DFT results

Q: What does r2SCAN give for Ag12Ga6Sn (R-3, no. 148)?
A: The energy above hull is 59 meV/atom, the cohesive energy is 2.83 eV/atom, the states at Fermi level is 0.28 per eV per atom, the unenhanced Sommerfeld coefficient is 12.3 mJ/(mol K²), the density is 9.19 g/cm³ and the formation energy with spin-orbit coupling is 0.047 eV/atom.

Q: What does r2SCAN give for Cu2HgSnSeS3 (Cm)?
A: The energy above hull is 26 meV/atom, the cohesive energy is 3.23 eV/atom, the states at Fermi level is 0.004 per eV per atom, the unenhanced Sommerfeld coefficient is 0.072 mJ/(mol K²), the density is 5.83 g/cm³ and the formation energy with spin-orbit coupling is -0.372 eV/atom.

Task: estimate the r2SCAN result for Mn2In9 (P2_1/c, no. 14).
Answer: energy above hull 47 meV/atom, cohesive energy 2.54 eV/atom, states at Fermi level 0.52 per eV per atom, unenhanced Sommerfeld coefficient 13.6 mJ/(mol K²) and density 7.30 g/cm³

Task: estimate the r2SCAN result for Mn24Ni5 (C2).
Answer: energy above hull 149 meV/atom, cohesive energy 3.43 eV/atom, states at Fermi level 0.62 per eV per atom, unenhanced Sommerfeld coefficient 42.3 mJ/(mol K²) and density 6.91 g/cm³

Q: What does r2SCAN give for LaNi2Sn2 (I4/mmm)?
A: The energy above hull is 49 meV/atom, the cohesive energy is 4.48 eV/atom, the states at Fermi level is 0.75 per eV per atom, the unenhanced Sommerfeld coefficient is 8.85 mJ/(mol K²), the density is 7.88 g/cm³ and the formation energy with spin-orbit coupling is -0.530 eV/atom.

Q: What does r2SCAN give for Zn4Ga5Al2 (C2/m)?
A: The energy above hull is 100 meV/atom, the cohesive energy is 2.38 eV/atom, the states at Fermi level is 0.34 per eV per atom, the unenhanced Sommerfeld coefficient is 8.8 mJ/(mol K²) and the density is 5.88 g/cm³.

Q: What does r2SCAN give for CuPdTe4 (P2/m)?
A: The energy above hull is 32 meV/atom, the cohesive energy is 3.01 eV/atom, the states at Fermi level is 0.46 per eV per atom, the unenhanced Sommerfeld coefficient is 6.48 mJ/(mol K²), the density is 7.66 g/cm³ and the formation energy with spin-orbit coupling is -0.162 eV/atom.

Task: estimate the r2SCAN result for Mg3Ag4 (I4/mmm).
Answer: energy above hull 61 meV/atom, cohesive energy 2.50 eV/atom, states at Fermi level 0.29 per eV per atom, unenhanced Sommerfeld coefficient 4.83 mJ/(mol K²) and density 6.56 g/cm³

Task: estimate the r2SCAN result for K3Cu2MgF9 (P4/mmm, no. 123).
Answer: energy above hull 18 meV/atom, cohesive energy 4.10 eV/atom, states at Fermi level 0.11 per eV per atom, unenhanced Sommerfeld coefficient 3.8 mJ/(mol K²) and density 3.80 g/cm³

Q: What does r2SCAN give for NiPd12Zn3 (P4/mmm, no. 123)?
A: The energy above hull is 45 meV/atom, the cohesive energy is 3.87 eV/atom, the states at Fermi level is 1.06 per eV per atom, the unenhanced Sommerfeld coefficient is 39.8 mJ/(mol K²) and the density is 11.05 g/cm³.

Q: What does r2SCAN give for Y2V4Fe3C3 (C2/c, no. 15)?
A: The energy above hull is 53 meV/atom, the cohesive energy is 5.66 eV/atom, the states at Fermi level is 0.57 per eV per atom, the unenhanced Sommerfeld coefficient is 16.0 mJ/(mol K²) and the density is 6.12 g/cm³.

Task: estimate the r2SCAN result for Mg3Pd4Zn4 (I4/mmm, no. 139).
Answer: energy above hull 50 meV/atom, cohesive energy 3.00 eV/atom, states at Fermi level 0.32 per eV per atom, unenhanced Sommerfeld coefficient 8.2 mJ/(mol K²) and density 7.58 g/cm³

Q: What does r2SCAN give for Ti6WIn (R-3m, no. 166)?
A: The energy above hull is 14 meV/atom, the cohesive energy is 4.91 eV/atom, the states at Fermi level is 0.83 per eV per atom, the unenhanced Sommerfeld coefficient is 15.68 mJ/(mol K²), the density is 6.88 g/cm³ and the formation energy with spin-orbit coupling is -0.094 eV/atom.

Q: What does r2SCAN give for SrSc4In5 (P4/mmm)?
A: The energy above hull is 54 meV/atom, the cohesive energy is 3.49 eV/atom, the states at Fermi level is 0.63 per eV per atom, the unenhanced Sommerfeld coefficient is 14.9 mJ/(mol K²) and the density is 5.76 g/cm³.

Q: What does r2SCAN give for Pd3Zn2Al (P-3m1, no. 164)?
A: The energy above hull is 13 meV/atom, the cohesive energy is 3.83 eV/atom, the states at Fermi level is 0.36 per eV per atom, the unenhanced Sommerfeld coefficient is 5.16 mJ/(mol K²) and the density is 9.42 g/cm³.

Q: What does r2SCAN give for Cu4Au2Ga (Cmmm)?
A: The energy above hull is 70 meV/atom, the cohesive energy is 3.63 eV/atom, the states at Fermi level is 0.35 per eV per atom, the unenhanced Sommerfeld coefficient is 5.81 mJ/(mol K²), the density is 11.9 g/cm³ and the formation energy with spin-orbit coupling is -0.027 eV/atom.

Q: What does r2SCAN give for CoNiCu (P3m1, no. 156)?
A: The energy above hull is 83 meV/atom, the cohesive energy is 4.36 eV/atom, the states at Fermi level is 0.69 per eV per atom, the unenhanced Sommerfeld coefficient is 4.89 mJ/(mol K²) and the density is 9.15 g/cm³.

Task: estimate the r2SCAN result for La5Si2Sb (I4/mcm, no. 140).
Answer: energy above hull 15 meV/atom, cohesive energy 4.79 eV/atom, states at Fermi level 0.66 per eV per atom, unenhanced Sommerfeld coefficient 12.56 mJ/(mol K²), density 5.99 g/cm³ and formation energy with spin-orbit coupling -0.851 eV/atom

Task: estimate the r2SCAN result for Rh2PtCu (I-4m2, no. 119).
Answer: energy above hull 39 meV/atom, cohesive energy 5.17 eV/atom, states at Fermi level 0.75 per eV per atom, unenhanced Sommerfeld coefficient 7.04 mJ/(mol K²), density 14.16 g/cm³ and formation energy with spin-orbit coupling -0.053 eV/atom

Q: What does r2SCAN give for La3NiSi3 (C2/m, no. 12)?
A: The energy above hull is 44 meV/atom, the cohesive energy is 5.11 eV/atom, the states at Fermi level is 0.43 per eV per atom, the unenhanced Sommerfeld coefficient is 7.14 mJ/(mol K²) and the density is 5.75 g/cm³.

Task: estimate the r²SCAN+rVV10 result for CaIn2Bi (I-4m2, no. 119).
Answer: energy above hull 82 meV/atom, cohesive energy 2.93 eV/atom, states at Fermi level 0.38 per eV per atom, unenhanced Sommerfeld coefficient 3.56 mJ/(mol K²), density 7.23 g/cm³ and formation energy with spin-orbit coupling -0.415 eV/atom

Q: What does r2SCAN give for La3ZnSi2 (Pnma, no. 62)?
A: The energy above hull is 22 meV/atom, the cohesive energy is 4.43 eV/atom, the states at Fermi level is 0.47 per eV per atom, the unenhanced Sommerfeld coefficient is 6.66 mJ/(mol K²) and the density is 5.59 g/cm³.

Q: What does r2SCAN give for Ba2Pt6SiP (R-3m, no. 166)?
A: The energy above hull is 15 meV/atom, the cohesive energy is 5.52 eV/atom, the states at Fermi level is 0.37 per eV per atom, the unenhanced Sommerfeld coefficient is 8.7 mJ/(mol K²), the density is 12.18 g/cm³ and the formation energy with spin-orbit coupling is -0.852 eV/atom.

Q: What does r2SCAN give for La4Pt3Te (P6_3/mmc, no. 194)?
A: The energy above hull is 21 meV/atom, the cohesive energy is 5.78 eV/atom, the states at Fermi level is 0.19 per eV per atom, the unenhanced Sommerfeld coefficient is 3.52 mJ/(mol K²), the density is 9.00 g/cm³ and the formation energy with spin-orbit coupling is -1.356 eV/atom.

Q: What does r2SCAN give for Zr2NiN (Cmcm)?
A: The energy above hull is 56 meV/atom, the cohesive energy is 6.35 eV/atom, the states at Fermi level is 0.48 per eV per atom, the unenhanced Sommerfeld coefficient is 4.52 mJ/(mol K²) and the density is 7.37 g/cm³.

Q: What does r²SCAN+rVV10 give for In3Te (R-3m, no. 166)?
A: The energy above hull is 48 meV/atom, the cohesive energy is 2.78 eV/atom, the states at Fermi level is 0.38 per eV per atom, the unenhanced Sommerfeld coefficient is 3.56 mJ/(mol K²), the density is 6.81 g/cm³ and the formation energy with spin-orbit coupling is -0.169 eV/atom.

Task: estimate the r2SCAN result for Mg4TiTa3N8 (R-3m, no. 166).
Answer: energy above hull 62 meV/atom, cohesive energy 5.97 eV/atom, states at Fermi level 0.25 per eV per atom, unenhanced Sommerfeld coefficient 9.6 mJ/(mol K²), density 8.11 g/cm³ and formation energy with spin-orbit coupling -1.357 eV/atom

Q: What does r2SCAN give for LaAgZn11 (C2/m, no. 12)?
A: The energy above hull is 49 meV/atom, the cohesive energy is 1.97 eV/atom, the states at Fermi level is 0.25 per eV per atom, the unenhanced Sommerfeld coefficient is 7.5 mJ/(mol K²) and the density is 7.67 g/cm³.

Task: estimate the r2SCAN result for Sc6PdGa3 (P2_1/m, no. 11).
Answer: energy above hull 101 meV/atom, cohesive energy 4.25 eV/atom, states at Fermi level 0.76 per eV per atom, unenhanced Sommerfeld coefficient 17.9 mJ/(mol K²) and density 4.95 g/cm³

Task: estimate the r2SCAN result for SrMg2Cu9 (P6_3/mmc, no. 194).
Answer: energy above hull 3 meV/atom, cohesive energy 3.44 eV/atom, states at Fermi level 0.36 per eV per atom, unenhanced Sommerfeld coefficient 10.2 mJ/(mol K²) and density 6.63 g/cm³

Q: What does r2SCAN give for Sr2Zn6Ge3 (P-62m, no. 189)?
A: The energy above hull is 10 meV/atom, the cohesive energy is 2.57 eV/atom, the states at Fermi level is 0.19 per eV per atom, the unenhanced Sommerfeld coefficient is 4.8 mJ/(mol K²) and the density is 5.97 g/cm³.

Task: estimate the r2SCAN result for Ca2Pd4GaSn3 (P-4m2, no. 115).
Answer: energy above hull 41 meV/atom, cohesive energy 4.02 eV/atom, states at Fermi level 0.51 per eV per atom, unenhanced Sommerfeld coefficient 12.0 mJ/(mol K²), density 7.22 g/cm³ and formation energy with spin-orbit coupling -0.696 eV/atom